First-principles data

TlCdPuTe3 [Cmcm, orthorhombic]; r²SCAN+rVV10; Pu magnetic moment: 4.99 μ_B
Co3Pt4Cu [P4/mmm, tetragonal]; DFT-r2SCAN; Cu magnetic moment: 0.04 μ_B
TaFe4Pd [F-43m, cubic]; DFT-r2SCAN; Ta magnetic moment: -0.70 μ_B; Fe magnetic moment: 2.57 μ_B; Pd magnetic moment: 0.21 μ_B
SrCuPuS4 [P21/m]; DFT-r2SCAN; Cu magnetic moment: -0.10 μ_B; Pu magnetic moment: 4.30 μ_B
La2Ni15Au2 [R-3m, rhombohedral]; DFT-r2SCAN; La magnetic moment: -0.10 μ_B
MnIr4Ga3 [I4/mmm, tetragonal]; DFT-r2SCAN; Mn magnetic moment: 3.86 μ_B; Ir magnetic moment: 0.17 μ_B
FeTa3(PO4)6 [R3, rhombohedral]; r²SCAN+U; Fe magnetic moment: 4.11 μ_B
Pa3PuO8 [Pm-3m]; r²SCAN+U; Pa magnetic moment: 0.52 μ_B; Pu magnetic moment: 4.43 μ_B
SrScAu [P4/nmm, tetragonal]; DFT-r2SCAN; Sr magnetic moment: 0.05 μ_B; Sc magnetic moment: 0.17 μ_B
Sr2FeSnO6 [Fm-3m]; r²SCAN+U; Fe magnetic moment: 3.57 μ_B
NiRhCu3 [Cc, monoclinic]; DFT-r2SCAN; Ni magnetic moment: 0.52 μ_B; Rh magnetic moment: 0.30 μ_B
CuNiTeO6 [P42nm, tetragonal]; r²SCAN+U; Cu magnetic moment: 0.99 μ_B; Ni magnetic moment: -1.03 μ_B
Sr2RuIrSi2 [P-4m2, tetragonal]; DFT-r2SCAN; Sr magnetic moment: 0.05 μ_B
Cr3RhTe8 [R-3m, rhombohedral]; r²SCAN+rVV10; Cr magnetic moment: 2.92 μ_B
KGd(SeO4)2 [P-3m1, trigonal]; DFT-r2SCAN; Gd magnetic moment: 6.85 μ_B
Ca4Ni [Ibam, orthorhombic]; DFT-r2SCAN; Ni magnetic moment: 0.23 μ_B
RbMgPdCl6 [C2]; r²SCAN+rVV10; Pd magnetic moment: 0.54 μ_B
CrFe3Ni12 [P4/mmm]; DFT-r2SCAN; Cr magnetic moment: 2.71 μ_B
CsSrVBr6 [P312, trigonal]; r²SCAN+U+rVV10; V magnetic moment: 1.86 μ_B
CrMnNi14 [P4/mmm, tetragonal]; DFT-r2SCAN; Cr magnetic moment: 2.64 μ_B; Mn magnetic moment: 3.60 μ_B
Sc3CoRh2 [P4/mmm]; DFT-r2SCAN; Co magnetic moment: 1.24 μ_B; Rh magnetic moment: 0.04 μ_B
Na3Bi2MnSe6 [P-1, triclinic]; r²SCAN+rVV10; Mn magnetic moment: 3.93 μ_B
NiPtCu [I4mm, tetragonal]; DFT-r2SCAN; Ni magnetic moment: 0.78 μ_B; Pt magnetic moment: 0.20 μ_B; Cu magnetic moment: 0.05 μ_B
CsCr(PO4)2 [C2/m, monoclinic]; r²SCAN+U; Cr magnetic moment: 1.54 μ_B